First-principles data

Compound, Method, Minimum kinetic energy an atom needs to be displaced from its lattice site [eV], Formation energy E_f of the Frenkel pair [eV], Barrier for return to the original site [eV], Ω_rel (pair) [Å^3]
Sn knocked out of Si at +1.5% strain, VASP (LDA), 12.4, 6.86, 0.718, -9.58